{"formula": "rhombohedral CsBiS2", "sg": "R-3m, no. 166", "xc": "PBEsol", "lowest zone-center optical phonon frequency (negative if imaginary) [1/cm]": 43.55}
{"formula": "tetragonal ZrZnGa2", "sg": "P4/mmm, no. 123", "xc": "HSE06", "lowest zone-center optical phonon frequency (negative if imaginary) [1/cm]": 127.4}
{"formula": "W4GaGeC2", "sg": "P-6m2", "xc": "PBEsol", "lowest zone-center optical phonon frequency (negative if imaginary) [1/cm]": 57.57, "phonon resistivity ρph perpendicular to c at T = 300 K [micro-ohm cm]": 24.00, "300 K lattice-scattering resistivity along c [micro-ohm cm]": 70.64, "total EPC strength λ": 0.825, "average distance an electron travels between collisions at 300 K [nm]": 3.376}
{"formula": "monoclinic CaLuLiS3", "sg": "C2/m, no. 12", "xc": "r²SCAN", "lowest zone-center optical phonon frequency (negative if imaginary) [1/cm]": 72.12, "one-third of the trace of the high-frequency dielectric tensor": 5.297, "n_avg (long-wavelength limit, mean over directions)": 2.302}
{"formula": "marcasite-type ruthenium dinitride", "xc": "HSEsol", "lowest zone-center optical phonon frequency (negative if imaginary) [1/cm]": 195.2}
{"formula": "cubic ZnIr2S4", "sg": "Fd-3m, no. 227", "xc": "r²SCAN", "lowest zone-center optical phonon frequency (negative if imaginary) [1/cm]": 110.6, "directionally averaged lattice thermal conductivity κL at 300 K [W m⁻¹ K⁻¹]": 30.05, "average lattice thermal conductivity of the isotopically pure crystal at 300 K [W m⁻¹ K⁻¹]": 30.90}
{"formula": "monoclinic C3IN", "sg": "P21/m, no. 11", "case": "under 6 GPa", "xc": "rVV10", "lowest zone-center optical phonon frequency (negative if imaginary) [1/cm]": 63.46}
{"formula": "tetragonal CsZn4P2As", "sg": "P4/mmm, no. 123", "case": "at the lattice parameters of CsCd4P2As", "xc": "HSE06", "lowest zone-center optical phonon frequency (negative if imaginary) [1/cm]": -28.65}
{"formula": "tetragonal MgZn2O3", "sg": "I-4m2, no. 119", "case": "under 10 GPa", "xc": "PBEsol", "lowest zone-center optical phonon frequency (negative if imaginary) [1/cm]": 109.5}
{"formula": "hexagonal SrHfAu2Ga2", "sg": "P-6m2, no. 187", "xc": "PBEsol", "lowest zone-center optical phonon frequency (negative if imaginary) [1/cm]": 74.54, "phonon resistivity ρph perpendicular to c at T = 300 K [micro-ohm cm]": 19.13, "300 K lattice-scattering resistivity along c [micro-ohm cm]": 27.41, "total EPC strength λ": 0.216, "average distance an electron travels between collisions at 300 K [nm]": 11.78}
{"formula": "trigonal CaMg5As4", "sg": "P-3m1, no. 164", "case": "biaxially strained by -3% in the (10-10) plane", "xc": "r²SCAN", "lowest zone-center optical phonon frequency (negative if imaginary) [1/cm]": 68.93}
{"formula": "tetragonal CaNb2Ir2", "sg": "I4/mmm, no. 139", "xc": "HISS", "lowest zone-center optical phonon frequency (negative if imaginary) [1/cm]": 126.7}